Q: What does r²SCAN give for AgGaS5Zn3 (P1)?
A: The shear modulus is 29 GPa and the Young's modulus is 78 GPa.

Task: estimate the r²SCAN result for FeGaZr (Imma).
Answer: net moment 0.48 μB per atom

Q: What does r²SCAN give for the CaIn2Pt (170) surface (Cmcm)?
A: The surface energy is 0.88 J/m².

Task: estimate the r²SCAN+rVV10 with HSE06 band edges result for a fluorine-for-oxygen substitution (FO) in AsOSbSr4 (I4mm) (defect formation energy minimized over growth conditions) (remark: further charges may be stable).
Answer: formation energy with Fermi level in mid gap -0.31 eV

Q: What does r²SCAN give for InPd5Y12 (Immm)?
A: The elastic constant (C44) is 24.7 GPa, the elastic constant (C55) is 29.5 GPa and the elastic constant (C66) is 20.9 GPa.

Task: estimate the r²SCAN+rVV10 with HSE06 band edges result for an antimony-on-selenium antisite (SbSe) in orthorhombic antimony(III) selenide (Wyckoff site 4c, atomic coordinates 0.11, 0.25, 0.96) (remark: The perfect crystal gains by a distortion that a defect or a carrier set off in another calculation, so it is probably unstable at 0 K, and these numbers are for the undistorted form).
Answer: zero phonon line (electron capture at charge 0) 0.58 eV, relaxation energy (electron capture at charge 0) 0.19 eV, mean phonon energy (electron capture at charge 0) 16 meV and emission peak if radiative (electron capture at charge 0) 0.39 eV

Q: What does r²SCAN give for the (100) surface of Ba4Cu2O7 (P21/c) (ending in Ba2O2 over Cu2O3, from the bulk band edges)?
A: The surface ionization energy is 3.02 eV.

Task: estimate the HSE result for the GaIn4Se2Te3 (010) surface (R3m) (film thickness 6.3 Å).
Answer: density of states within about 0.2 eV of the Fermi level 0.199 states/eV per atom

Q: What does r²SCAN give for LaMgB5O10 (P21/c)?
A: The energy of formation is -2.91 eV per atom.

Task: estimate the r²SCAN result for AlMn3Ti2 (P6_3/mmc).
Answer: unscreened plasma energy of free electrons 1.83 eV, lowest plasmon 17.61 eV, plasmonic quality −ε1/ε2 at 633 nm 0.04, sunlight absorbed by an opaque piece 42 %, daylight through a 10 nm film 20 % and mean interband ε2 from 800 to 2500 nm 42

Task: estimate the r²SCAN+rVV10 result for Ca2ScSe4Sr (P2/m).
Answer: electrons per atom (filled shells, Sc 3d) 1.8, band centre from the Fermi level (filled shells, Sc 3d) -3.08 eV, electrons per atom (filled shells, Se 4p) 5.2 and band centre from the Fermi level (filled shells, Se 4p) -4.31 eV

Task: estimate the r²SCAN+rVV10 with HSE06 band edges result for a CaS(100) [Fm-3m]/RbLuS2(10-11) [R-3m] heterostructure, coincidence cell 2.
Answer: valence offset (film less substrate) 0.584 eV and conduction offset (film less substrate) 0.746 eV

Q: What does r²SCAN+SOC give for CsTl2AgBr4 (Cmcm)?
A: The valence spin splitting is 0.00 meV, the valence spin splitting coefficient α is 0.00 eV Å, the conduction spin splitting is 0.00 meV and the conduction spin splitting coefficient α is 0.00 eV Å.

Task: estimate the r²SCAN result for BeGd2Ir2 (Immm).
Answer: permittivity at 633 nm (ε1) 3.8 and permittivity at 633 nm (ε2) 13

Q: What does DFT-LDA give for AgCsH2I4 (I422)?
A: The lowest optical phonon at the zone centre (negative if imaginary) is -72.89 cm⁻¹.

Task: estimate the r²SCAN with HSE06 band edges result for an oxygen-for-fluorine substitution (OF) in Ba3F10Hf (Cmcm) (Wyckoff site 8g, x = 0.16, y = 0.6, z = 0.25).
Answer: transition level below conduction band (+3/+2) 8.82 eV, transition level above valence band (+2/+1) 1.31 eV, transition level below conduction band (+2/+1) 7.64 eV, transition level above valence band (+1/0) 2.13 eV and transition level below conduction band (+1/0) 6.82 eV

Task: estimate the PET-OMat-S (machine-learned potential) result for AuGaSe2 (R-3m) (remark: without LO-TO splitting).
Answer: top optical phonon 250 cm⁻¹

Task: estimate the r²SCAN shifted to the HSE06 gap result for AgF6Si (P-1).
Answer: refractive index at 589 nm (at 29° from b) 1.45, refractive index at 589 nm (at 27° from c) 1.67 and refractive index at 589 nm (at 34° from a) 1.71

Q: What does RPA+ on r²SCAN's orbitals give for bromine hopping between interstitial positions in germanium (Ge) (q=+1) (remark: r2SCAN's gap at that k-point is only 0.47 eV in one structure, and the RPA is unsure at small gaps; not checked against measurements)?
A: The migration barrier (in all three dimensions) is 1.64 eV.

Task: estimate the HSE12 result for the Ge3Si (010) surface (Pmc2_1) (6.9 Å layer with hydrogen surface passivation).
Answer: computed smallest direct gap 1.976 eV

Q: What does DD-RSH-CAM give for an antimony-for-tin substitution (SbSn) in AsPSnZn (I2_12_12_1)?
A: The transition level above valence band (+1/0) is 1.22 eV and the transition level below conduction band (+1/0) is 0.00 eV.

Task: estimate the r²SCAN and HSE06 result for AlIrO6Y (P-31c).
Answer: strongest infrared line 511 cm-1, strongest infrared line's intensity 4164 km/mol, total infrared intensity 9963 km/mol and highest polar longitudinal frequency 758 cm-1

Task: estimate the r²SCAN with HSE06 band edges result for a nitrogen-for-selenium substitution (NSe) in Cu2MgS2Se2Si (Fmm2) (remark: further charges may be stable).
Answer: transition level above valence band (0/-1) 0.66 eV and transition level below conduction band (0/-1) 1.75 eV

Q: What does r²SCAN+rVV10 give for the (110) surface of BaAu2Se2 (I41/amd) (ending in half a plane of Au over BaSe2)?
A: The outer atoms move out from slab middle (Au) is -0.58 Å.

Task: estimate the r²SCAN result for HfN4Na2U (P2/m).
Answer: volume 13.7 Å³ per atom

Q: What does r²SCAN+U give for KLiO8V4 (C2/m)?
A: The largest atomic moment is 1.44 μB, the magnetisation is 0.46 T and the lead of parallel spins over the best other order is 12.1 meV per magnetic atom.

Task: estimate the r²SCAN result for Al4Cu2Mg8Si7 (Pm).
Answer: electrons per atom (filled shells, Cu 3d) 9.7, band centre from the Fermi level (filled shells, Cu 3d) -4.44 eV, electrons per atom (filled shells, Al 3p) 2.1, band centre from the Fermi level (filled shells, Al 3p) -4.93 eV, electrons per atom (filled shells, Si 3p) 3.8 and band centre from the Fermi level (filled shells, Si 3p) -3.10 eV

Task: estimate the GGA-PBEsol result for BePbSb2 (I-42d) (biaxially strained by +2% in the (100) plane).
Answer: lowest optical phonon at the zone centre (negative if imaginary) 41.30 cm⁻¹

Q: What does r²SCAN+U give for MnO5ScTh (I4mm)?
A: The density is 6.98 g/cm³ and the energy above competing phases is 232 meV/atom.

Q: What does r²SCAN give for CrFe2Mn5 (I4/mmm)?
A: The mean Bader charge (Cr) is 0.25 e, the mean Bader charge (Mn) is 0.10 e and the mean Bader charge (Fe) is -0.38 e.

Task: estimate the r²SCAN+rVV10 result for the Ta-terminated aluminium diboride-type TaB2(0001)–CuAu(101) interface.
Answer: work of separation 4.09 J/m², work of adhesion (at most twice the metal's surface energy) 2.81 J/m², contact angle 0 degrees and spacing 2.17 Å

Q: What does r²SCAN+rVV10 give for YVSe2S2 (P-1)?
A: The energy of formation is -1.35 eV per atom.